MgCoF5 (magnesium cobalt fluoride) in P2_1/c, No. 14 | r²SCAN+U | AFM–PM transition temperature T_N 26 K | MFA critical temperature T_c 81 K | Curie–Weiss temperature -85 K | magnon energy bandwidth 11 meV | maximum magnon velocity 5.7 km/s | slowest magnon speed 1.0 km/s
ZnMnAl4Se8 in P-4 | r²SCAN+rVV10 | AFM–PM transition temperature T_N 8.8 K | MFA critical temperature T_c 15 K | Curie–Weiss temperature -22 K | magnon energy bandwidth 1.9 meV
Gd2SiBr2 in P-3m1, No. 164 | r²SCAN+rVV10 | AFM–PM transition temperature T_N 20 K | MFA critical temperature T_c 37 K | Curie–Weiss temperature -68 K | magnon energy bandwidth 3.9 meV | maximum magnon velocity 2.0 km/s | slowest magnon speed 0.66 km/s
dichromium carbide (Cr2C) in Pnnm, No. 58 | DFT-r2SCAN (remark: The state that began with all its spins parallel has lost its moments, and lies 76 meV per spin above this order in r2SCAN, which is far less than parallel spins do in the model. So its spins don't follow the model, and none of these values can be relied on) | AFM–PM transition temperature T_N 1070 K | MFA critical temperature T_c 1520 K | Curie–Weiss temperature -1450 K | magnon energy bandwidth 449 meV | maximum magnon velocity 110 km/s | slowest magnon speed 73 km/s
Sr4Mn3O10 (strontium manganese oxide) in Cmce, No. 64 | r²SCAN+U | AFM–PM transition temperature T_N 26 K | MFA critical temperature T_c 98 K | Curie–Weiss temperature -124 K
TlCoVCl6 (thallium cobalt vanadium chloride) in C2, No. 5 | r²SCAN+U+rVV10 | AFM–PM transition temperature T_N 6.8 K | MFA critical temperature T_c 17 K | Curie–Weiss temperature -14 K | magnon energy bandwidth 4.5 meV | maximum magnon velocity 1.4 km/s | slowest magnon speed 0.60 km/s
La2Cr2C3 (lanthanum chromium carbide) in C2/m, No. 12 | DFT-r2SCAN | AFM–PM transition temperature T_N 318 K | MFA critical temperature T_c 487 K | Curie–Weiss temperature 184 K | magnon energy bandwidth 434 meV
CoFeF4 in P21/c | r²SCAN+U | AFM–PM transition temperature T_N 47 K | MFA critical temperature T_c 64 K | Curie–Weiss temperature -69 K | magnon energy bandwidth 11 meV | maximum magnon velocity 3.5 km/s | slowest magnon speed 2.3 km/s
V-Al-Sn compound V6Al2Sn in C2/m, No. 12 | DFT-r2SCAN (remark: The state that began with all its spins parallel has lost its moments, and lies 15 meV per spin above this order in r2SCAN, which is far less than parallel spins do in the model. So its spins don't follow the model, and none of these values can be relied on) | AFM–PM transition temperature T_N 436 K | MFA critical temperature T_c 708 K | Curie–Weiss temperature -1350 K | magnon energy bandwidth 428 meV | maximum magnon velocity 110 km/s
Hf-Ti-Ta compound HfTi2Ta in P4/mmm, No. 123 | DFT-r2SCAN (remark: The state that began with all its spins parallel has lost its moments, and lies 83 meV per spin above this order in r2SCAN, which is far less than parallel spins do in the model. So its spins don't follow the model, and none of these values can be relied on) | AFM–PM transition temperature T_N 943 K | MFA critical temperature T_c 1320 K | Curie–Weiss temperature -321 K | magnon energy bandwidth 405 meV | maximum magnon velocity 95 km/s
tavorite-type lithium cobalt fluorosulfate | r²SCAN+U | AFM–PM transition temperature T_N 11 K | MFA critical temperature T_c 23 K | Curie–Weiss temperature -21 K | magnon energy bandwidth 4.6 meV | maximum magnon velocity 1.7 km/s | slowest magnon speed 0.33 km/s
AgCrHfS4 (silver chromium hafnium sulfide) in P2, No. 3 | DFT-r2SCAN | AFM–PM transition temperature T_N 45 K | MFA critical temperature T_c 106 K | Curie–Weiss temperature 77 K | magnon energy bandwidth 29 meV | maximum magnon velocity 3.6 km/s | slowest magnon speed 0.39 km/s